formula & symmetry & theory & result \\
\hline
HfSi3O8 & Cmmm & GGA-PBEsol & cell volume 215.3 Å³; number of formula units Z 2 \\
fluorite-type NbH$_2$ & - & r²SCAN+rVV10 & cell volume 93.36 Å³; number of formula units Z 4 \\
alpha-Bi$_2$O$_2$(SeO$_3$) & - & HSE & cell volume (64 atoms) 1059 Å³ \\
CsTh2Sb3 & P-3m1 & r²SCAN & cell volume (Z = 1) 236.3 Å³; volume per atom 39.39 Å³ \\